Calculations on amorphous Ni67Si33 with r2SCAN meta-GGA (remark: a learned potential made the glass) yield a states at Fermi level of 0.48 per eV per atom and a bare Sommerfeld coefficient of 1.3 ×10⁻⁴ k_B/K per atom.
With r2SCAN meta-GGA, we obtain for Ba<sub>7</sub>Sr<sub>2</sub>Ag<sub>2</sub> (Cm) an energy above hull of 29 meV/atom, a cohesive energy of 2.23 eV/atom, a states at Fermi level of 0.66 per eV per atom, an unenhanced Sommerfeld coefficient of 17.1 mJ/(mol K²) and a density of 3.72 g/cm³.